First-principles data

Compound; Symmetry; Functional; Result
Mo8Ga40C; R-3, no. 148; r2SCAN meta-GGA; "Vzz(C) 3.75 ×10²¹ V/m²; EFG asymmetry (C) 0.00"
K2HgZn2Br6; P-1, no. 2; r2SCAN+rVV10; "Vzz(K) 0.86 ×10²¹ V/m²; EFG asymmetry (K) 0.73; abs(CQ) for K 1.25 MHz; highest K NQR frequency 0.680 MHz; Vzz(Zn) -5.52 ×10²¹ V/m²; EFG asymmetry (Zn) 0.79"
perovskite scandium chromite; -; r2SCAN+U; "Vzz(Sc) -4.77 ×10²¹ V/m²; EFG asymmetry (Sc) 0.71; abs(CQ) for Sc 25.3 MHz; highest Sc NQR frequency 5.14 MHz; Vzz(Cr) 1.94 ×10²¹ V/m²; EFG asymmetry (Cr) 0.70"
Rh2Zn2Ga; P4/mbm, no. 127; r2SCAN meta-GGA; "Vzz(Rh) -2.49 ×10²¹ V/m²; EFG asymmetry (Rh) 0.23; Vzz(Zn) -5.34 ×10²¹ V/m²; EFG asymmetry (Zn) 0.94; abs(CQ) for Zn 15.8 MHz; highest Zn NQR frequency 4.21 MHz"
FrRb2Au3P2; R-3m, no. 166; r2SCAN+rVV10; "Vzz(P) -1.29 ×10²¹ V/m²; EFG asymmetry (P) 0.00"
LiMgAuS2; Pccm; r2SCAN meta-GGA; "Vzz(Li) -0.051 ×10²¹ V/m²; EFG asymmetry (Li) 0.83; abs(CQ) for Li 0.050 MHz; highest Li NQR frequency 0.028 MHz; Vzz(Mg) 1.06 ×10²¹ V/m²; EFG asymmetry (Mg) 0.49"
CdBi2; I4/mmm; r2SCAN+rVV10; "Vzz(Cd) -14.0 ×10²¹ V/m²; EFG asymmetry (Cd) 0.00; Vzz(Bi) -14.4 ×10²¹ V/m²; EFG asymmetry (Bi) 0.00; abs(CQ) for Bi 147 MHz; highest Bi NQR frequency 24.4 MHz"
BaTeO3 (barium tellurite); P2_1/c, no. 14; r2SCAN+rVV10; "Vzz(Ba) 10.6 ×10²¹ V/m²; EFG asymmetry (Ba) 0.68; abs(CQ) for Ba 60.6 MHz; highest Ba NQR frequency 32.6 MHz; Vzz(Te) -46.7 ×10²¹ V/m²; EFG asymmetry (Te) 0.14"